Computed values

Within PBEsol+DMFT, ZrVS3Se (Pm) (+1.5% uniaxial strain along [010]) is found to have a Sommerfeld constant of 33.762 mJ/(mol K²).

Ta3Ru4Ge (Pmmm) was studied in r2SCAN, where its energy above the ground-state hull equals 85 meV/atom, its cohesive energy of the solid equals 6.97 eV atom⁻¹, its density of states at the Fermi level equals 0.66 per eV per atom, its bare electronic specific heat coefficient γ equals 12.48 mJ/(mol K²), its mass density equals 13.91 g/cm3 and its formation energy E_f calculated with spin–orbit coupling (SOC) equals -0.361 eV atom⁻¹.